Computed values

crystal & symmetry & system & theory & remark & result \\
\hline
Rb$_{3}$Ge$_{2}$Br$_{7}$ & No. 14 & - & r2SCAN+rVV10 & - & electron density of states mass 2.9 m_e; effective density of conduction states at 300 K 1.3e+20 per cm³; distance to the next conduction band 0.00 eV; hole mass 3.5 m_e; hole density of states mass 4.3 m_e; effective density of valence states at 300 K 2.2e+20 per cm³ \\
Sr2Cu3O5 & Cmmm & +2% biaxial strain in the (010) plane & HSE06 & - & calculated band gap 0.00 eV \\
marcasite-type OsAs$_{2}$ & - & r²SCAN-relaxed geometry & HISS & - & calculated least direct gap 1.91 eV \\
K$_{2}$TiF$_{5}$ & No. 62 & - & r2SCAN+U & - & bulk over shear modulus 2.02; longitudinal sound speed 4.67 km/s; transverse sound speed 2.55 km/s; mean sound speed 2.85 km/s; Debye temperature 342 K; minimum lattice thermal conductivity 0.89 W/(m K) \\
AgCd2InSe4 & I-42m & In vacancy, in the growth that favours it most & r2SCAN+rVV10 with HSE06 band edges & further charges may be stable & formation energy with Fermi level in mid gap 2.37 eV \\
Im-3m Li(110) on Ia-3 Lu2O3(110) & - & - & r2SCAN+rVV10 & - & shortest distance across 1.89 Å; interface dipole 2.01 eV \\
BaAgBi$_{2}$ & No. 129 & - & r2SCAN+rVV10 & - & calculated band gap with spin-orbit coupling 0.00 eV \\
Fe$_{8}$Pt & No. 139 & - & r2SCAN & - & magnetisation 2.37 T; spin polarisation at Fermi level -42 % \\
Zn$_{2}$SnSiAs$_{4}$ & No. 82 & - & HSE06 + SOC & - & undoped Seebeck coefficient (900 K) -382 μV/K \\
TiCo4Be3 & Im-3m & - & r2SCAN & - & volume 9.6 Å³/atom \\
Y$_{3}$RuGa & No. 69 & - & r2SCAN & metallic, and in good metals electrons carry most of the heat & bulk over shear modulus 2.97; longitudinal sound speed 3.99 km/s; transverse sound speed 1.92 km/s; mean sound speed 2.16 km/s; Debye temperature 224 K; minimum lattice thermal conductivity 0.53 W/(m K) \\
Be2Sn2As3P & C2 & Sn on Be's site & r2SCAN with HSE06 band edges & further charges may be stable & transition level above valence band (+2/0) 1.19 eV; transition level below conduction band (+2/0) 0.18 eV \\
CaZn2Ga3 & P6/mmm & - & r2SCAN & - & absorption of a small sphere in water (400 to 700 nm) 9.9 μm²/μm³; absorption of a small sphere in water (700 to 1350 nm) 3.6 μm²/μm³ \\
Ba$_{3}$Y$_{2}$Cu$_{2}$PtO$_{10}$ & No. 12 & - & r2SCAN & - & net moment 0.00 μB/atom \\
SrIrAs$_{2}$ & No. 166 & - & r2SCAN & - & states at the Fermi level per eV per atom of its element (Sr 4d) 0.25; states at the Fermi level per eV per atom of its element (Ir 5d) 0.33; states at the Fermi level per eV per atom of its element (As 4s) 0.029; states at the Fermi level per eV per atom of its element (As 4p) 0.44 \\
B2 barium telluride & - & - & r2SCAN+rVV10 & - & electron density of states mass 0.74 m_e; effective density of conduction states at 300 K 1.6e+19 per cm³; distance to the next conduction band 0.00 eV; hole mass 0.33 m_e; hole density of states mass 0.90 m_e; effective density of valence states at 300 K 2.1e+19 per cm³ \\